C16H28CoN2O8 (P-1)
functional: r²SCAN+rVV10
closest H–C contact distance: 1.09 angstrom
closest C–O contact distance: 1.24 angstrom
closest N–C contact distance: 1.48 angstrom
closest Co–O contact distance: 2.00 angstrom

Ba2Ta15O32 (R-3), T/K = 600
functional: DFT-r2SCAN
100 × F_cubic/F_harmonic at classical thermal displacements: 21
percentage of the inverse lifetime of heat-carrying phonons due to four-phonon collisions: 11
wave-like tunneling share of κ_L in percent: 40

Ta10W (C2/m)
functional: DFT-PBEsol
lowest zone-center optical phonon frequency (negative if imaginary): 92.94 cm-1

Mn2InGa (P4/mmm)
functional: DFT (LDA)
average DOS within approximately ±0.2 eV of the Fermi level: 0.514 states/eV per atom
⟨v_F⟩: 4.518 10⁵ m/s
electron spin polarization in an energy window around E_F: -29.34 %
maximum local spin moment: 2.364 μ_B
magnetocrystalline anisotropy energy (positive for an easy axis): 0.209 meV atom⁻¹
volumetric magnetocrystalline anisotropy K_mc (positive for easy axis, negative for easy plane): 2.406 MJ/m³

film of Fe2B(211) on Cu(110), coincidence cell 3
functional: r²SCAN+rVV10
work of separation W_sep: 3.38 J m⁻²
minimum atom–atom distance between film and substrate: 2.08 angstrom
contact potential difference (CPD): 0.170 eV

MoCr4Pt (F-43m)
functional: DFT-r2SCAN
small-sphere absorption in water over the 400–700 nm range: 8.1 μm²/μm³
small-sphere absorption in water over the 700–1350 nm range: 2.8 μm²/μm³

ytterbium oxide bromide (P4/nmm), T/K = 300
functional: r²SCAN+rVV10
ω at 50% κ_ph accumulation (100 nm grains): 87 cm-1
ω at 90% κ_ph accumulation (100 nm grains): 443 cm-1

film of TaAs(001) on Cu3Au(100)
functional: r²SCAN+rVV10
minimum atom–atom distance between film and substrate: 2.60 angstrom

La3Ag2Zn (P4/mmm)
functional: DFT-r2SCAN
avg. Bader vol. (La): 25.2 Å^3
avg. Bader vol. (Ag): 30.5 Å^3
avg. Bader vol. (Zn): 27.0 Å^3

Y2GaSi (P2_1/m)
functional: DFT-r2SCAN
worst-axis ρ_0λ: 173 ×10⁻¹⁶ Ω m²

SnO (Pmn21), +2% biaxial strain in the (001) plane, other dimensions held
functional: r²SCAN+rVV10
lowest zone-center optical phonon frequency (negative if imaginary): 103.2 cm-1

TlLaW2O8 (I-4)
functional: DFT-r2SCAN
net spin moment: 0.0 μB/atom